DFT results

| formula | space group | theory | result | expt. |
|---|---|---|---|---|
| Na4WO5 | C2/m | DFT (PBE) | ρ 4.75 g/cm3; atomization energy per atom 4.81 eV per atom | - |
| PrZnGa | P-6m2 | DFT (r2SCAN) | ρ 6.90 g/cm3; E_hull (compound itself excluded from the hull) 16 meV per atom; N(EF) 0.12 per eV per atom | - |
| Eu2CoGa6 | Fm-3m | DFT (PBE) | ρ 7.57 g/cm3; E_hull (compound itself excluded from the hull) 6 meV per atom; atomization energy per atom 3.21 eV per atom; N(EF) 0.67 per eV per atom | - |
| LiGaO2 | I41/amd | DFT (r2SCAN) | ρ 5.210 g/cm3; mean NN distance 1.971 angstrom; unit-cell parameter a 4.034 angstrom; unit-cell edge length c 8.512 angstrom; mean distance between the gallium site and the 6 closest atoms 2.001 angstrom | LiGaO2 (phase not stated): density 4187 kg/m³ (single crystal, orthorhombic 2mm) |
| ordered BeTe0.25Se0.75 | P-43m | vdW-DF-cx | ρ 4.50 g/cm3; E_hull (compound itself excluded from the hull) 30 meV per atom | - |
| CdZrS3 | R-3c | DFT (PBEsol) | ρ 4.534 g/cm3; unit-cell parameter a 6.619 angstrom; unit-cell edge length c 17.37 angstrom; avg. distance from Cd to its 3 NNs 2.476 angstrom | - |
| alpha-quartz GeO2 | P3121 | DFT (r2SCAN) | ρ 4.26 g/cm3; E_hull (compound itself excluded from the hull) 58 meV per atom; atomization energy per atom 4.95 eV per atom | density 4.228 g/cm³ (α-quartz type, 298 K), cohesive energy 4.9094 eV per atom (hexagonal, 0 K) |
| Lu2Si2O7 | C2/m | DFT (r2SCAN) | ρ 6.24 g/cm3; E_hull (compound itself excluded from the hull) -20 meV per atom; atomization energy per atom 6.93 eV per atom | density 6.23 g/cm³ (thortveitite type, monoclinic) |
| Li5Rh2AlSi2 | R3m | DFT (r2SCAN) | ρ 4.07 g/cm3; atomization energy per atom 3.69 eV per atom; N(EF) 0.27 per eV per atom | - |
| RaGe3 | R-3m | DFT (r2SCAN) | ρ 6.58 g/cm3; E_hull (compound itself excluded from the hull) 112 meV per atom; atomization energy per atom 3.58 eV per atom; N(EF) 0.07 per eV per atom | - |
| Sc3ZnC4 | Immm | DFT (r2SCAN) | ρ 4.41 g/cm3; E_hull (compound itself excluded from the hull) 46 meV per atom; atomization energy per atom 5.95 eV per atom; N(EF) 0.23 per eV per atom | - |
| Nb3AuB4 | Pmmm | DFT (r2SCAN) | ρ 9.46 g/cm3; E_hull (compound itself excluded from the hull) 88 meV per atom; N(EF) 0.45 per eV per atom | - |
| SmMgSb | I4/mmm | DFT (r2SCAN) | ρ 6.33 g/cm3; E_hull (compound itself excluded from the hull) 46 meV per atom; N(EF) 0.34 per eV per atom | - |
| CaMg4B | P-3m1 | DFT (PBEsol) | ρ 1.95 g/cm3; N(EF) 0.41 per eV per atom | - |
| YMnSi | P4/nmm | DFT (PBE) | ρ 5.17 g/cm3; atomization energy per atom 4.80 eV per atom; N(EF) 0.76 per eV per atom | - |
| ZrTi2N3I3 | Pmmn | DFT (PBE) | ρ 4.48 g/cm3; E_hull (compound itself excluded from the hull) 35 meV per atom; atomization energy per atom 5.29 eV per atom | - |
| LiBa2AgAs2 | P-6m2 | r²SCAN+rVV10 | ρ 5.50 g/cm3; E_hull (compound itself excluded from the hull) 1 meV per atom; atomization energy per atom 3.63 eV per atom | - |
| KTiO2 | I-4 | r²SCAN+U | ρ 3.02 g/cm3; E_hull (compound itself excluded from the hull) 107 meV per atom | - |
| Cu2CoSiS4 | I-42m | DFT (r2SCAN) | ρ 4.04 g/cm3; E_hull (compound itself excluded from the hull) -14 meV per atom; atomization energy per atom 4.19 eV per atom | density 3.96 g/cm³ (tetragonal, calculated from X-ray cell) |
| La2Hf2Ta2N5 | R-3m | DFT (r2SCAN) | ρ 11.48 g/cm3; E_hull (compound itself excluded from the hull) 162 meV per atom; atomization energy per atom 6.91 eV per atom; N(EF) 0.28 per eV per atom | - |
| Al2TeSe4 | I4/m | r²SCAN+rVV10 | ρ 4.56 g/cm3; E_hull (compound itself excluded from the hull) -6 meV per atom; atomization energy per atom 3.69 eV per atom | - |
| TiTaB4 | Immm | DFT (r2SCAN) | ρ 8.54 g/cm3; E_hull (compound itself excluded from the hull) 3 meV per atom; atomization energy per atom 7.14 eV per atom; N(EF) 0.23 per eV per atom | - |
| MgTiPt2 | Fm-3m | DFT (PBEsol) | ρ 12.46 g/cm3; N(EF) 0.69 per eV per atom | - |
| ZrGeSb | P4/nmm | DFT (r2SCAN) | ρ 7.46 g/cm3; atomization energy per atom 4.69 eV per atom; N(EF) 0.32 per eV per atom | - |